Calculated properties

| compound | symmetry | method | remark | result |
|---|---|---|---|---|
| octalithium stannate | #148 | PET-OMat-S (machine-learned potential) | - | cell volume V (hexagonal axes, Z = 3) 405.3 Å³ |
| beta-tungsten oxide (W10O29) | - | DFT (PBEsol) | - | cell volume V 1076 Å³; number of atoms in the cell 78 |
| Ga3AlP4 | #160 | SG4 | - | cell volume V (hexagonal axes, 24 atoms) 481.3 Å³ |
| Y7Rh3 | P63mc | r2SCAN meta-GGA | - | volume of the conventional unit cell (Z = 2) 520.4 Å³ |
| K2Co2Cl7 | #4 | r2SCAN+U+rVV10 | - | unit cell volume 588.7 Å³; number of formula units Z 2 |
| Zn3S2Cl2 | #8 | r2SCAN meta-GGA | - | cell volume 633.6 Å³; number of atoms in the cell 28; volume per atom 22.63 Å³ |
| anatase-type tin dioxide | #141 | MACE-MPA-0 (machine-learned potential) | - | unit cell volume 169.4 Å³; number of formula units Z 4; volume per atom 14.12 Å³ |
| Ti2V | #164 | DFT-LDA | - | volume of the conventional unit cell 43.96 Å³; number of formula units Z 1; volume per atom 14.65 Å³ |
| LiFeSi2O6 | P21/c | r2SCAN+U | - | unit cell volume 416.0 Å³; number of formula units Z 4 |
| ScNi2 | #227 | r2SCAN meta-GGA | - | cell volume V 322.0 Å³; number of atoms in the cell 24 |
| Sc2ZrGaC | #123 | MACE-MPA-0 (machine-learned potential) | - | unit cell volume 89.52 Å³; number of formula units Z 1 |
| TlAgV2O4(PO4)2 | P-1 | HSE06 hybrid DFT | - | conventional cell volume 531.0 Å³; number of formula units Z 2; volume per atom 14.75 Å³ |
| delafossite cuprous ferrite | #166 | DFT (PBEsol) | doubtful: it relaxed to a cell whose proportions differ from the given one's by over 8% | volume of the unit cell (hexagonal axes, 12 atoms) 115.1 Å³ |
| Ba4As | #221 | DFT (PBEsol) | - | unit cell volume (5 atoms) 266.4 Å³; volume per atom 53.28 Å³ |
| Cr3VCl8 | #12 | r2SCAN+rVV10 | - | unit cell volume 528.0 Å³; number of atoms in the cell 24 |
| Mn8Co4SiGe3 | #215 | PET-OMat-S (machine-learned potential) | - | unit cell volume 186.1 Å³; number of formula units Z 1 |
| Sc2InN3 | P-3m1 | DFT (PBE) | - | unit cell volume 144.3 Å³; number of atoms in the cell 12 |
| Sr2IrRuFe2Ge4 | #21 | MACE-MPA-0 (machine-learned potential) | - | conventional cell volume (20 atoms) 384.6 Å³ |
| Sc2FeAl4Ge2 | #139 | PET-MAD-S 1.6 (machine-learned potential) | - | conventional cell volume (18 atoms) 303.5 Å³; volume per atom 16.86 Å³ |
| Li3B3C20 | #223 | r2SCAN meta-GGA | - | conventional cell volume 326.6 Å³; number of formula units Z 2 |
| V3IrRh2 | #12 | HSE06 hybrid DFT | - | unit cell volume 159.6 Å³; number of atoms in the cell 12 |
| BaCu3Al2 | #63 | r2SCAN meta-GGA | - | conventional cell volume (Z = 4) 449.8 Å³ |
| CaTlSeCl | #160 | rVV10 | - | unit cell volume (hexagonal axes) 357.0 Å³; number of atoms in the cell 12 |
| MgGeBi2 | #122 | r2SCAN meta-GGA | - | volume of the conventional unit cell (Z = 4) 550.3 Å³ |